First-principles data

Formula & Symmetry & Case & Method & Remark & Result & observed \\
\hline
CdSiN$_{2}$ & I-42d & under 6 GPa pressure & DFT-PBEsol & without LO-TO splitting & highest phonon wavenumber at q = 0 (without LO–TO splitting) 928 cm-1 & - \\
Be0.967V0.033Se & F-43m & random alloy & DFT (r2SCAN) & - & formation energy from the elements -0.9 eV/atom & - \\
cesium lead neptunium sulfide Cs$_{2}$PbNp$_{3}$S$_{8}$ & R3m & - & r2SCAN+rVV10 & - & separation of the two highest valence bands in the VBM spin channel 0.00 eV & - \\
Zn2In2S5 & P63mc & at 300 K & r2SCAN+rVV10 & - & κ$_{L}$ 3.3 W m-1 K-1; lattice thermal conductivity κ$_{pure}$ of isotopically pure material 3.4 W m-1 K-1; lattice contribution to the thermal conductivity with 100 nm grains 2.3 W m-1 K-1; lattice component of thermal diffusivity 1.9 mm²/s; volumetric heat capacity at constant volume 1.73 MJ/(m³ K); heat-capacity-weighted mean anharmonic linewidth relative to frequency (%) 3.6 & - \\
platinum zinc germanide PtZnGe & F-43m & - & DFT (r2SCAN) & - & imaginary dielectric function ε$_{2}$ (interband only) at 3 eV 6.3; imaginary dielectric function ε$_{2}$ (interband only) at 5 eV 4.3 & - \\
scandium manganese aluminum silicide Sc$_{3}$MnAl$_{3}$Si$_{2}$ & P31m & Sn dopant on a Si site, on 1 of 6 sublattice sites & optB88-vdW & not the ground state & average DOS within approximately ±0.4 eV of the Fermi level 0.533 states/eV per atom; spin polarization near the Fermi level -42.72 %; total magnetization of the cell 4.186 μ_B; maximum site-projected spin moment 1.689 μ_B & - \\
brucite Mg(OH)2 & P-3m1 & - & r2SCAN+D3 & - & static dielectric constant ε$_{0}$ 7 & static permittivity 7 (powder) \\
Al (100) on a KNdS$_{2}$ (10-14) substrate & - & - & r2SCAN+rVV10 & - & minimum interfacial distance 2.40 angstrom; interfacial dipole energy 1.19 eV & - \\
Sc6MnRu5 & Immm & - & DFT (r2SCAN) & - & ω$_{p}$ 4.09 eV; RMS Fermi velocity 4.24 ×10⁵ m/s; ρ$_{0λ}$ product 13.4 ×10⁻¹⁶ Ω m²; lowest plasma frequency ω$_{p}$ 3.68 eV; largest intraband plasma frequency 4.50 eV; electrical resistivity times electron mean free path (ρ·λ) for transport along the best axis 11.9 ×10⁻¹⁶ Ω m² & - \\
Ag$_{2}$HgSiTe$_{2}$Se$_{2}$ & C2 & - & HSEsol & - & calculated E$_{gap}$ 1.2 eV & - \\
Mg$_{3}$Co$_{3}$(AsO$_{4}$)$_{4}$ & P2$_{1}$/c & - & r2SCAN+U & - & O 2p electron count per atom (filled states) 5.1; centroid of the occupied O 2p PDOS (E$_{VBM}$ = 0) -3.09 eV & - \\
In2AlSb3 & I-4m2 & Sb on In's site & r2SCAN+rVV10 with HSE06 band edges & - & ZPL position for hole capture by a center of charge 0 0.54 eV; lattice reorganization energy λ (h⁺ capture, initial q = 0) 0.16 eV; mean phonon energy E$_{ph}$ for capture of a hole by the 0 charge state 18 meV; classical barrier height E$_{b}$ for nonradiative h⁺ capture at q = 0 0.22 eV; peak photon energy emitted if hole capture by the 0 charge state is radiative 0.38 eV; emission linewidth at room temperature for hole capture by the 0 charge state 0.22 eV & - \\